First-principles data

Calculations on Ru2BeSi (Fm-3m) with r2SCAN yield a magnetic moment of 0.00 μB/formula unit.
Calculations on LaH3 (Fm-3m) with r2SCAN+rVV10 yield a total magnetic moment of 0.00 μB per formula unit.
Calculations on DyVO4 (I41/amd) with PBEsol (remark: other calculations of this phase find no net moment) yield a magnetic moment of 5.00 μB per formula unit.
Calculations on TiFeIrGe (F-43m) with r2SCAN yield a magnetic moment of 0.00 μB/formula unit.
With r2SCAN+rVV10, we obtain for CdNiF6 (R-3) a net moment of 0.00 μB/formula unit.
Calculations on LaPt2Si (I4_1/amd) with r2SCAN yield a net magnetic moment of 0.00 μB/formula unit.
With r2SCAN, we obtain for La6AgAu (I4/mmm) a magnetic moment of 0.00 μB/formula unit.
Calculations on Bi3HfGeTa11O36 (P1) with r2SCANh yield a magnetic moment of 0.00 μB per formula unit.
With r2SCAN, we obtain for LiEuF3 (Pm-3m) a total magnetic moment per formula unit of 7.0 μB.
Calculations on Mg2HfO4 (Imma) with r2SCAN+U yield a total spin moment per formula unit of 0.00 μB.
Calculations on ZnIn2SnP4 (I-4) with r2SCAN+rVV10 yield a net magnetic moment of 0.00 μB per formula unit.
With r2SCAN+rVV10, we obtain for TlHoS2 (R-3m) (remark: 4f moments left out) a magnetic moment of 0.00 μB/formula unit.
With r2SCAN, we obtain for Ga3AlO6 (C2/m) a total spin moment per formula unit of 0.00 μB.
With PBE, we obtain for Cs3TlSn4 (Ama2) a total spin moment of 0.00 μB per formula unit.
Calculations on Ba2YCu4O8 (Cmmm) with vdW-DF2 yield a total spin moment of 0.00 μB/formula unit.
With PBE+U, we obtain for Ba2CrV2O9 (P21) (remark: another spin order may be lower) a net magnetic moment of 2.00 μB/formula unit.